DFT results

Q: What does r2SCAN + SOC give for electrons in Cu3Mg2SbO6 (R-3c)?
A: The Seebeck coefficient at 900 K (doping 1e+18 per cm³) is -585 μV/K, the Seebeck coefficient at 900 K (doping 1e+19 per cm³) is -389 μV/K, the Seebeck coefficient at 900 K (doping 1e+20 per cm³) is -200 μV/K and the Seebeck coefficient at 900 K (doping 1e+21 per cm³) is -58 μV/K.

Q: What does r2SCAN + SOC give for electrons in full-Heusler BiPd₂Y (remark: The undoped crystal's own electrons and holes change the coefficient by 10 μV/K or more up to 10²¹ per cm³ at 300 K, up to 10²¹ at 600 K and up to 10²¹ at 900 K, and the second set's often at heavier doping and lower temperature too. Those values, of which some even have their sign reversed, hang on the overlap, and on giving electrons and holes the same relaxation time. HSE06 gives these bands no gap)?
A: The Seebeck coefficient at 900 K (doping 1e+18 per cm³) is 2 μV/K, the Seebeck coefficient at 900 K (doping 1e+19 per cm³) is 2 μV/K, the Seebeck coefficient at 900 K (doping 1e+20 per cm³) is 0 μV/K and the Seebeck coefficient at 900 K (doping 1e+21 per cm³) is -17 μV/K.

Q: What does HSE06 + SOC give for holes in trigonal GaSiTe₃ (P3̄1m, No. 162)?
A: The Seebeck coefficient at 900 K (doping 1e+18 per cm³) is -67 μV/K, the Seebeck coefficient at 900 K (doping 1e+19 per cm³) is 152 μV/K, the Seebeck coefficient at 900 K (doping 1e+20 per cm³) is 256 μV/K and the Seebeck coefficient at 900 K (doping 1e+21 per cm³) is 134 μV/K.

Q: What does r2SCAN + SOC give for holes in tetragonal Au₂BaSe₂ (I4₁/amd, No. 141)?
A: The Seebeck coefficient at 900 K (doping 1e+18 per cm³) is 701 μV/K, the Seebeck coefficient at 900 K (doping 1e+19 per cm³) is 503 μV/K, the Seebeck coefficient at 900 K (doping 1e+20 per cm³) is 307 μV/K and the Seebeck coefficient at 900 K (doping 1e+21 per cm³) is 124 μV/K.

Task: estimate the r2SCAN + SOC result for holes in monoclinic TiBaO₃ (P2₁/m, No. 11).
Answer: Seebeck coefficient at 900 K (doping 1e+18 per cm³) 813 μV/K, Seebeck coefficient at 900 K (doping 1e+19 per cm³) 615 μV/K, Seebeck coefficient at 900 K (doping 1e+20 per cm³) 417 μV/K and Seebeck coefficient at 900 K (doping 1e+21 per cm³) 225 μV/K

Q: What does r2SCAN + SOC give for holes in tetragonal CaSr₂PN (P4/mmm, No. 123) (remark: The undoped crystal's own electrons and holes change the coefficient by 10 μV/K or more up to 10¹⁹ per cm³ at 900 K, and the second set's often at heavier doping and lower temperature too. Those values hang on the gap, and on giving electrons and holes the same relaxation time. r2SCAN usually makes a gap too narrow. HSE06 gives these bands a gap of 1.06 eV)?
A: The Seebeck coefficient at 900 K (doping 1e+18 per cm³) is 235 μV/K, the Seebeck coefficient at 900 K (doping 1e+19 per cm³) is 419 μV/K, the Seebeck coefficient at 900 K (doping 1e+20 per cm³) is 243 μV/K and the Seebeck coefficient at 900 K (doping 1e+21 per cm³) is 112 μV/K.

Task: estimate the r2SCAN + SOC result for electrons in monoclinic BiAgBaSe₃ (P2₁/m, No. 11) (remark: The undoped crystal's own electrons and holes change the coefficient by 10 μV/K or more up to 10¹⁸ per cm³ at 600 K and up to 10¹⁹ at 900 K, and the second set's often at heavier doping and lower temperature too. Those values hang on the gap, and on giving electrons and holes the same relaxation time. r2SCAN usually makes a gap too narrow. HSE06 gives these bands a gap of 1.00 eV).
Answer: Seebeck coefficient at 900 K (doping 1e+18 per cm³) -276 μV/K, Seebeck coefficient at 900 K (doping 1e+19 per cm³) -334 μV/K, Seebeck coefficient at 900 K (doping 1e+20 per cm³) -174 μV/K and Seebeck coefficient at 900 K (doping 1e+21 per cm³) -33 μV/K

Task: estimate the HSE06 + SOC result for electrons in Ba3SiO5 (P-43m).
Answer: Seebeck coefficient at 900 K (doping 1e+18 per cm³) -526 μV/K, Seebeck coefficient at 900 K (doping 1e+19 per cm³) -329 μV/K and Seebeck coefficient at 900 K (doping 1e+20 per cm³) -148 μV/K

Q: What does HSE06 + SOC give for holes in orthorhombic GaInBa₂O₅ (Imma, No. 74)?
A: The Seebeck coefficient at 900 K (doping 1e+18 per cm³) is 621 μV/K, the Seebeck coefficient at 900 K (doping 1e+19 per cm³) is 423 μV/K, the Seebeck coefficient at 900 K (doping 1e+20 per cm³) is 225 μV/K and the Seebeck coefficient at 900 K (doping 1e+21 per cm³) is 49 μV/K.

Task: estimate the r2SCAN + SOC result for electrons in BaMgAs2 (Fmm2) (remark: The undoped crystal's own electrons and holes change the coefficient by 10 μV/K or more up to 10¹⁹ per cm³ at 300 K, up to 10¹⁹ at 600 K and up to 10²⁰ at 900 K, and the second set's often at heavier doping and lower temperature too. Those values hang on the gap, and on giving electrons and holes the same relaxation time. r2SCAN usually makes a gap too narrow. HSE06 gives these bands a gap of 0.12 eV).
Answer: Seebeck coefficient at 900 K (doping 1e+18 per cm³) -106 μV/K, Seebeck coefficient at 900 K (doping 1e+19 per cm³) -106 μV/K and Seebeck coefficient at 900 K (doping 1e+20 per cm³) -101 μV/K

Q: What does r2SCAN + SOC give for electrons in zinc-blende InP (F-43m)?
A: The Seebeck coefficient at 900 K (doping 1e+18 per cm³) is -331 μV/K and the Seebeck coefficient at 900 K (doping 1e+19 per cm³) is -158 μV/K.

Task: estimate the r2SCAN + SOC result for electrons in tetragonal ordered Mg₀.₅Zn₀.₅Se (P4̄m2, No. 115).
Answer: Seebeck coefficient at 900 K (doping 1e+18 per cm³) -417 μV/K, Seebeck coefficient at 900 K (doping 1e+19 per cm³) -226 μV/K and Seebeck coefficient at 900 K (doping 1e+20 per cm³) -82 μV/K

Task: estimate the HSE06 + SOC result for holes in KNaTiO3 (C2/c).
Answer: Seebeck coefficient at 900 K (doping 1e+18 per cm³) 824 μV/K, Seebeck coefficient at 900 K (doping 1e+19 per cm³) 626 μV/K, Seebeck coefficient at 900 K (doping 1e+20 per cm³) 428 μV/K and Seebeck coefficient at 900 K (doping 1e+21 per cm³) 240 μV/K

Q: What does HSE06 + SOC give for electrons in orthorhombic MgBa₂AsP (Cmc2₁, No. 36)?
A: The Seebeck coefficient at 900 K (doping 1e+18 per cm³) is -572 μV/K, the Seebeck coefficient at 900 K (doping 1e+19 per cm³) is -375 μV/K, the Seebeck coefficient at 900 K (doping 1e+20 per cm³) is -197 μV/K and the Seebeck coefficient at 900 K (doping 1e+21 per cm³) is -92 μV/K.

Task: estimate the HSE06 + SOC result for holes in NASICON-type BaZr₄P₆O₂₄ (remark: The holes are so heavy that they may hop rather than move in bands, which the calculation assumes).
Answer: Seebeck coefficient at 900 K (doping 1e+18 per cm³) 860 μV/K, Seebeck coefficient at 900 K (doping 1e+19 per cm³) 662 μV/K, Seebeck coefficient at 900 K (doping 1e+20 per cm³) 463 μV/K and Seebeck coefficient at 900 K (doping 1e+21 per cm³) 265 μV/K

Q: What does r2SCAN + SOC give for electrons in zinc-blende BAs?
A: The Seebeck coefficient at 900 K (doping 1e+18 per cm³) is -663 μV/K, the Seebeck coefficient at 900 K (doping 1e+19 per cm³) is -466 μV/K, the Seebeck coefficient at 900 K (doping 1e+20 per cm³) is -272 μV/K and the Seebeck coefficient at 900 K (doping 1e+21 per cm³) is -114 μV/K.

Task: estimate the HSE06 + SOC result for holes in monoclinic Tl₂C₂O₄ (P2₁/c, No. 14).
Answer: Seebeck coefficient at 900 K (doping 1e+18 per cm³) 769 μV/K, Seebeck coefficient at 900 K (doping 1e+19 per cm³) 570 μV/K, Seebeck coefficient at 900 K (doping 1e+20 per cm³) 373 μV/K and Seebeck coefficient at 900 K (doping 1e+21 per cm³) 182 μV/K

Q: What does HSE06 + SOC give for electrons in monoclinic TaRhCa₂O₆ (P2₁/c, No. 14)?
A: The Seebeck coefficient at 900 K (doping 1e+18 per cm³) is -745 μV/K, the Seebeck coefficient at 900 K (doping 1e+19 per cm³) is -547 μV/K, the Seebeck coefficient at 900 K (doping 1e+20 per cm³) is -349 μV/K and the Seebeck coefficient at 900 K (doping 1e+21 per cm³) is -158 μV/K.

Q: What does r2SCAN + SOC give for holes in triclinic WSr₂N₃ (P1̄, No. 2) (remark: The undoped crystal's own electrons and holes change the coefficient by 10 μV/K or more up to 10¹⁹ per cm³ at 900 K, and the second set's often at heavier doping and lower temperature too. Those values, of which some even have their sign reversed, hang on the gap, and on giving electrons and holes the same relaxation time. r2SCAN usually makes a gap too narrow. HSE06 gives these bands a gap of 1.71 eV)?
A: The Seebeck coefficient at 900 K (doping 1e+18 per cm³) is -226 μV/K, the Seebeck coefficient at 900 K (doping 1e+19 per cm³) is 548 μV/K, the Seebeck coefficient at 900 K (doping 1e+20 per cm³) is 383 μV/K and the Seebeck coefficient at 900 K (doping 1e+21 per cm³) is 179 μV/K.

Q: What does HSE06 + SOC give for electrons in rhombohedral MoO₃ (R3c, No. 161)?
A: The Seebeck coefficient at 900 K (doping 1e+18 per cm³) is -802 μV/K, the Seebeck coefficient at 900 K (doping 1e+19 per cm³) is -603 μV/K, the Seebeck coefficient at 900 K (doping 1e+20 per cm³) is -406 μV/K and the Seebeck coefficient at 900 K (doping 1e+21 per cm³) is -214 μV/K.

Task: estimate the r2SCAN + SOC result for holes in rhombohedral Sb₂SeS₂ (R3̄m, No. 166) (remark: The undoped crystal's own electrons and holes change the coefficient by 10 μV/K or more up to 10¹⁸ per cm³ at 600 K and up to 10¹⁹ at 900 K, and the second set's often at heavier doping and lower temperature too. Those values, of which some even have their sign reversed, hang on the gap, and on giving electrons and holes the same relaxation time. r2SCAN usually makes a gap too narrow. HSE06 gives these bands a gap of 0.76 eV).
Answer: Seebeck coefficient at 900 K (doping 1e+19 per cm³) 347 μV/K, Seebeck coefficient at 900 K (doping 1e+20 per cm³) 352 μV/K and Seebeck coefficient at 900 K (doping 1e+21 per cm³) 167 μV/K

Q: What does HSE06 + SOC give for electrons in cubic ordered Mg₀.₂₅Cd₀.₇₅Te (P4̄3m, No. 215)?
A: The Seebeck coefficient at 900 K (doping 1e+18 per cm³) is -378 μV/K, the Seebeck coefficient at 900 K (doping 1e+19 per cm³) is -193 μV/K and the Seebeck coefficient at 900 K (doping 1e+20 per cm³) is -70 μV/K.

Task: estimate the HSE06 + SOC result for holes in LaInO3 (Imma).
Answer: Seebeck coefficient at 900 K (doping 1e+18 per cm³) 775 μV/K, Seebeck coefficient at 900 K (doping 1e+19 per cm³) 576 μV/K, Seebeck coefficient at 900 K (doping 1e+20 per cm³) 380 μV/K and Seebeck coefficient at 900 K (doping 1e+21 per cm³) 200 μV/K

Task: estimate the r2SCAN + SOC result for electrons in BaGeTeO6 (P312).
Answer: Seebeck coefficient at 900 K (doping 1e+18 per cm³) -552 μV/K, Seebeck coefficient at 900 K (doping 1e+19 per cm³) -355 μV/K and Seebeck coefficient at 900 K (doping 1e+20 per cm³) -172 μV/K